With DFT-r2SCAN, we obtain for YPd4In6 in I-42m, No. 121 a states at the Fermi level per eV per atom of its element (Y 4d) of 0.52, a states at the Fermi level per eV per atom of its element (Pd 4d) of 0.15, a states at the Fermi level per eV per atom of its element (In 5s) of 0.037 and a states at the Fermi level per eV per atom of its element (In 5p) of 0.34.
Calculations on Ba2Au3Sn in Imm2, No. 44 with DFT-r2SCAN yield a states at the Fermi level per eV per atom of its element (Ba 5d) of 0.42, a states at the Fermi level per eV per atom of its element (Au 5d) of 0.078, a states at the Fermi level per eV per atom of its element (Sn 5s) of 0.035 and a states at the Fermi level per eV per atom of its element (Sn 5p) of 1.13.
Calculations on TaMnRuGa in F-43m with DFT-r2SCAN yield a states at the Fermi level per eV per atom of its element (Ta 5d) of 0.37, a states at the Fermi level per eV per atom of its element (Mn 3d) of 0.79, a states at the Fermi level per eV per atom of its element (Ru 4d) of 0.47, a states at the Fermi level per eV per atom of its element (Ga 4s) of 0.017 and a states at the Fermi level per eV per atom of its element (Ga 4p) of 0.15.
Calculations on Ba2RhSb in Amm2 with r2SCAN+rVV10 yield a states at the Fermi level per eV per atom of its element (Ba 5d) of 0.24, a states at the Fermi level per eV per atom of its element (Rh 4d) of 0.24, a states at the Fermi level per eV per atom of its element (Sb 5s) of 0.001 and a states at the Fermi level per eV per atom of its element (Sb 5p) of 0.15.
Calculations on LaMg2Zn in Cmcm with DFT-r2SCAN yield a states at the Fermi level per eV per atom of its element (La 5d) of 1.46, a states at the Fermi level per eV per atom of its element (La 4f) of 0.11 and a states at the Fermi level per eV per atom of its element (Zn 3d) of 0.007.
Calculations on MgNi2Sn4 in R-3m, No. 166 with DFT-r2SCAN yield a states at the Fermi level per eV per atom of its element (Ni 3d) of 0.31, a states at the Fermi level per eV per atom of its element (Sn 5s) of 0.062 and a states at the Fermi level per eV per atom of its element (Sn 5p) of 0.31.
With DFT-r2SCAN, we obtain for Sr2Zn3Al in Cm a states at the Fermi level per eV per atom of its element (Sr 4d) of 0.64, a states at the Fermi level per eV per atom of its element (Zn 3d) of 0.006 and a states at the Fermi level per eV per atom of its element (Al 3p) of 0.45.
Calculations on Ca3Ga2 in P4/mbm, No. 127 with DFT-r2SCAN yield a states at the Fermi level per eV per atom of its element (Ca 3d) of 0.49, a states at the Fermi level per eV per atom of its element (Ga 4s) of 0.020 and a states at the Fermi level per eV per atom of its element (Ga 4p) of 0.72.